At the MACE-MPA-0+D3(BJ) (machine-learned potential) level, ordered YAl0.25Ga0.75O3 (P-1, No. 2) shows a conventional cell volume of 219.2 Å³ and a number of atoms in the cell of 20.

According to r²SCAN, MgHfAgIn (P4mm, No. 99) has a volume of the unit cell of 80.52 Å³ and a number of formula units Z of 1.

At the PET-MAD-S 1.6 (machine-learned potential) level, CaH2 (Fm-3m, No. 225) shows a unit cell volume (Z = 4) of 156.2 Å³.

According to MS2, MnAl (Pm-3m, No. 221) has a unit cell volume of 24.97 Å³, a number of atoms in the cell of 2 and a volume per atom of 12.49 Å³.

At the r2SCAN+rVV10 level, Cs6Sb2Se7 (R3) shows a volume of the unit cell (hexagonal axes, Z = 3) of 1891 Å³.

According to WC, ordered Hg0.5Zn0.5Se (P3m1, No. 156) has a volume of the unit cell of 102.2 Å³, a number of atoms in the cell of 4 and a volume per atom of 25.55 Å³.

At the r²SCAN level, BaPd4Sn2 (I4/mcm, No. 140) shows a unit cell volume of 586.3 Å³ and a number of atoms in the cell of 28.

At the r²SCAN level, SrPd2AuAl2 (Cmmm) shows a volume of the conventional unit cell of 229.2 Å³ and a number of atoms in the cell of 12.

At the DFT-LDA level, MgI2 (R-3m, No. 166) shows a conventional cell volume (hexagonal axes) of 292.4 Å³ and a number of formula units Z of 3.

At the DFT-LDA level, InGaSe2 (I222) shows a conventional cell volume of 373.6 Å³ and a number of formula units Z of 4.

According to r2SCAN+U, LiCoF6 (R-3, No. 148) has a volume of the conventional unit cell (hexagonal axes) of 264.5 Å³ and a number of formula units Z of 3.

At the vdW-DF3-opt2 level, Si3GeC4 (Amm2, No. 38) shows a cell volume V of 181.5 Å³, a number of formula units Z of 2 and a volume per atom of 11.35 Å³.

At the r²SCAN level, AsGa3N4 (Pmm2) shows a unit cell volume (Z = 1) of 99.68 Å³.

According to r2SCAN+D4, C2N2S (Cmce, No. 64) has a unit cell volume of 784.0 Å³ and a number of atoms in the cell of 40.

At the PW91 level, alpha-Ti (P63/mmc, No. 194) shows a cell volume V of 34.45 Å³ and a number of atoms in the cell of 2.

At the r2SCAN+rVV10 level, K2HfCl6 (Fm-3m) shows a unit cell volume (36 atoms) of 967.3 Å³.

At the SevenNet-l3i5 (machine-learned potential) level, MgCdCo2Ni2In2 (P-4m2) shows a volume of the conventional unit cell of 120.2 Å³ and a number of formula units Z of 1.

According to r²SCAN, La2RhPd (C2/m, No. 12) has a volume of the conventional unit cell (Z = 4) of 395.4 Å³.

According to GGA-PBEsol, Sr4BiTe2Br (I4/mmm, No. 139) has a cell volume of 574.4 Å³ and a number of formula units Z of 2.

According to PET-OMAD-S+D3(BJ) (machine-learned potential), NaGaTe2 (I4/mcm, No. 140) has a cell volume V of 405.6 Å³ and a number of atoms in the cell of 16.

According to r²SCAN, Ti3Nb3Ge2 (R32, No. 155) has a unit cell volume (hexagonal axes, Z = 3) of 396.2 Å³.

According to r²SCAN, In2At3 (I41/amd, No. 141) has a volume of the unit cell (Z = 4) of 833.3 Å³ and a volume per atom of 41.67 Å³.

At the CHGNet 0.3.0 (machine-learned potential) level, In6MoO12 (R-3, No. 148) shows a cell volume (hexagonal axes) of 727.6 Å³ and a number of formula units Z of 3.

At the r2SCAN+rVV10 level, Na2SeI6 (R-3, No. 148) shows a volume of the unit cell (hexagonal axes) of 974.7 Å³, a number of formula units Z of 3 and a volume per atom of 36.10 Å³.